Computed values

Ta2Mn3Be (R-3m) by PBEsol (remark: without LO-TO splitting) → top zone-centre optical mode 602 cm-1
Cs2Al2P2S (C2/m), biaxially strained by -2% in the (001) plane by HSE06 (remark: without LO-TO splitting) → top zone-centre optical mode 461 cm-1
Sc2Pt6B (Fm-3m) by SevenNet-0 (machine-learned potential) (remark: without LO-TO splitting) → top zone-centre optical mode 459 cm-1
ordered Rb0.5K0.5ZnBi (P-3m1) by PET-OMat-S (machine-learned potential) (remark: without LO-TO splitting) → top zone-centre optical mode 157 cm-1
InAlCrF6 (C2) by r2SCAN+U (remark: without LO-TO splitting) → top zone-centre optical mode 585 cm-1
TaPt2 (Cmcm), +1.5% [001]/[100] shear strain by r2SCAN (remark: without LO-TO splitting) → top zone-centre optical mode 181 cm-1
2H-ScCuO2, +2.25% [0001]/[11-20] shear strain by PBEsol (remark: without LO-TO splitting) → top zone-centre optical mode 740 cm-1
Pb2SnNbO6 (R3m) by HSE06 (remark: without LO-TO splitting) → top zone-centre optical mode 652 cm-1
KH2PO2 (C2/c) by r2SCAN (remark: without LO-TO splitting) → top zone-centre optical mode 2366 cm-1
HfSeH2 (R-3m), biaxially strained by -1% in the (0001) plane by r2SCAN+D3(BJ) (remark: without LO-TO splitting) → top zone-centre optical mode 1405 cm-1
Ti6O (P-31m), biaxially strained by +1% in the (11-20) plane by r2SCAN (remark: without LO-TO splitting) → top zone-centre optical mode 499 cm-1
CuPF6 (Fm-3m) by vdW-DF3-opt1 (remark: without LO-TO splitting) → top zone-centre optical mode 748 cm-1